Simulation summary

compound, symmetry, method, remark, spin polarisation near the Fermi level [%], largest spin moment on one atom [μB]
tetragonal Cr4 Ga1 In1, #129, DFT-r2SCAN, doubtful, -2.13, 3.063